## tetragonal Ag2BGaSe4 (#82), Se vacancy defect (Vac_{Se}), in the growth limit that most favours this defect
r2SCAN with HSE06 band edges results
energy of formation for net charge +2 with the electron chemical potential at the VBM: 1.00 eV
energy of formation for net charge +1 with the electron chemical potential at the VBM: 2.17 eV
energy of formation for net charge 0 with the electron chemical potential at the VBM: 1.87 eV
energy of formation for net charge -1 with the electron chemical potential at the VBM: 3.50 eV
energy of formation for net charge -2 with the electron chemical potential at the VBM: 5.32 eV